Calculated properties

Q: What does r2SCAN give for MgTi3N (Pm-3m)?
A: The wavenumber shift per unit pressure of the highest-lying mode is 7.8 cm-1/GPa, the mode gamma of the highest-energy phonon is 1.91, the minimum mode Grüneisen parameter for frequencies at or above 50 cm-1 is 0.88 and the modulus of volume elasticity is 149 GPa.